Calculated properties

C14 NbMn<sub>2</sub>, j: 0.9, double counting: fixed, bands: r2scan, kelvin: 600 by r2SCAN+DMFT at 600 K with J = 0.9 eV and a fixed double counting -> magnetic ions' share of the states at the poorer edge of the gap by DMFT, taken as 0 if there is no gap or a wide band sets it 0.00 %
WMn in Pm-3m, cubic, j: 1.0, double counting: fixed, bands: r2scan, kelvin: 600 by r2SCAN+DMFT at 600 K with J = 1 eV and a fixed double counting -> magnetic ions' share of the states at the poorer edge of the gap by DMFT, taken as 0 if there is no gap or a wide band sets it 0.00 %